## Al4Ca2Ga3Ge (P-4m2)
r²SCAN results
volume-normalised absorption cross-section of a small spherical particle in water over 400–700 nm: 9.3 μm²/μm³
volume-normalised absorption cross-section of a small spherical particle in water over 700–1350 nm: 4.6 μm²/μm³

## AuZn5 (F-43m)
OFR2 results
average DOS within approximately ±0.2 eV of the Fermi level: 0.333 states/eV per atom
relative total energy (Cmmm phase taken as zero): 68.69 meV/atom

## VPt5Ag2 (I4/mmm)
HSE results
remark: doubtful: it includes the strain energy of another functional's geometry
enthalpy of formation: -0.27 eV per atom

## KNdS2 (R-3m)
GW (G0W0 from r²SCAN) results
remark: 4f levels left out
calculated VBM–CBM gap: 3.91 eV

## Au5BaIn (I-4m2)
r²SCAN results
G: 17.9 GPa
Young's modulus E: 50.5 GPa
transverse contraction ratio: 0.41
volumetric mass density: 13.6 g/cm^3
K: 89.0 GPa
universal elastic anisotropy index: 1.3

## AuClCs2I2Rb2 (P2/m)
HSE results
remark: doubtful: it includes the strain energy of another functional's geometry
mixing energy relative to Rb4AuI2Cl and Cs4AuI2Cl in the P2/m structure: 9.472 meV/atom

## Nb3Te0.5Pt0.5 (Pm-3n), randomly mixed alloy
r²SCAN results
alloy formation energy relative to the end members: 22.3 meV/atom
symmetric Margules parameter W: 0.356 eV per shared site
volumetric mass density: 10.26 g/cm^3
excess volume relative to Vegard's law: 0.2 %

## Cr4GaN2Sn (P-6m2)
r²SCAN results
shortest Cr–N distance: 1.99 Å
shortest Cr–Ga distance: 2.71 Å
shortest Cr–Sn distance: 2.85 Å

## CdGeLi2S2Te2 (Fmm2)
PET-MAD-S 1.6 (machine-learned potential) results
lowest zone-center optical phonon frequency (negative if imaginary): 50.38 cm^-1

## AlO4Ta (C2/m), W on the Ta site
DD-RSH-CAM results
charge-state transition level (+/0) referenced to the VBM: 4.53 eV
charge-state transition level (+/0) under the CBM: 2.93 eV

## CuF6I (P3m1)
r²SCAN results
average DOS within approximately ±0.4 eV of the Fermi level: 0.356 states/eV per atom
ΔE relative to the R-3 configuration: 46.08 meV/atom

## AuLaSb2 (P4/nmm)
PET-MAD-S 1.6 (machine-learned potential) results
lowest zone-center optical phonon frequency (negative if imaginary): 33.10 cm^-1

## BiCoSe (P213), Co vacancy
r²SCAN with HSE06 band edges results
remark: further charges may be stable
charge-state transition level (+/−) referenced to the VBM: 0.40 eV
charge-state transition level (+/−) under the CBM: 0.42 eV

## N2SrZr (I-42d), P = 6 GPa
HSE results
calculated VBM–CBM gap: 3.31 eV

## Zr2NbCo2 (Immm), +3.6% biaxial strain in the (001) plane, other dimensions held
r²SCAN results
remark: without LO-TO splitting
ω_max(Γ): 208 cm^-1

## Mg3ZrB6O14 (Cm)
HSE results
calculated smallest direct gap: 5.69 eV

## HoSn6V6 (P6/mmm)
r²SCAN results
atomic volume: 18.4 Å³ per atom

## C9Hf10 (C2/c)
r²SCAN results
average net Bader charge per Hf atom: 1.92 e
average net Bader charge per C atom: -2.13 e

## monoclinic Li2O3Zr (C2/c)
r²SCAN results
ε_STH − ε_VBM: 2.20 eV
stabilisation energy of the self-trapped hole relative to the delocalised hole: 0.72 eV
O-centered hole polaron level depth: 2.20 eV

## BH7LiN (Pnma)
r²SCAN+rVV10 results
splitting of the top two valence bands: 0.00 eV

## C3H16As2N2O8 (C2/c)
r²SCAN+rVV10 shifted to the HSE06 gap results
refractive index at 589 nm nearly normal to the ab plane: 1.61
n (E ∥ b, λ = 589 nm): 1.62
refractive index for 589 nm light polarised at an angle of 3° to the a-axis: 1.64

## ZrNb3(PO4)6 (R3)
r²SCAN results
average net Bader charge per Zr atom: 2.84 e
average net Bader charge per Nb atom: 2.92 e
average net Bader charge per P atom: 3.92 e
average net Bader charge per O atom: -1.46 e

## Ag2O3Si (P2_12_12_1), p-type carriers
HSE06 + SOC results
Seebeck coefficient (1e+18 cm⁻³ doping, 300 K): 621 μV/K
Seebeck coefficient (1e+19 cm⁻³ doping, 300 K): 423 μV/K
Seebeck coefficient (1e+20 cm⁻³ doping, 300 K): 229 μV/K
Seebeck coefficient (1e+21 cm⁻³ doping, 300 K): 66 μV/K

## Ni2PtSi4Ti (Pm), -3% [001] uniaxial strain
r²SCAN results
atomic volume: 13.6 Å³ per atom

## CuO8Se2Sr (P-1)
r²SCAN+U results
enthalpy of formation: -1.31 eV per atom

## Mg2STe3Zn2 (Pm)
r²SCAN results
lowest zone-center optical phonon frequency (negative if imaginary): 42.40 cm^-1

## AuCaP (P6_3/mmc)
r²SCAN results
interband contribution to ε2 at 0.5 eV: 12
interband contribution to ε2 at 0.75 eV: 12
interband contribution to ε2 at 1 eV: 7.2
interband contribution to ε2 at 1.25 eV: 5.8
interband contribution to ε2 at 1.5 eV: 5.0
interband contribution to ε2 at 2 eV: 18

## Ga3NiY2 (Pmm2)
r²SCAN results
number of 4d electrons per yttrium atom in filled states: 2.1
centroid of the occupied Y 4d PDOS (EF = 0): -2.35 eV
number of 3d electrons per nickel atom in filled states: 8.9
centroid of the occupied Ni 3d PDOS (EF = 0): -1.77 eV
number of 4s electrons per gallium atom in filled states: 1.1
centroid of the occupied Ga 4s PDOS (EF = 0): -6.82 eV

## Ge5La3 (Fdd2)
r²SCAN results
bulk elastic modulus: 69 GPa

## Ag2PdPt3S8 (P2/m)
r²SCAN results
Ag root mean square displacement (1D RMSD) at 298 K: 0.124 Å
Pd root mean square displacement (1D RMSD) at 298 K: 0.074 Å
Pt root mean square displacement (1D RMSD) at 298 K: 0.074 Å
S root mean square displacement (1D RMSD) at 298 K: 0.085 Å

## C (Fd-3m), Ge substitutional neighboring a Sn substitutional
HSE results
remark: Ge_C–Sn_C(+1) may not be converged
Eb (> 0 is attractive) for (Ge_C-Sn_C)⁺ from Ge_C⁰ + Sn_C⁰ + h⁺: -2.17 eV

## NiPd2Rb2S4 (Fmmm)
HSE results
calculated VBM–CBM gap: 2.03 eV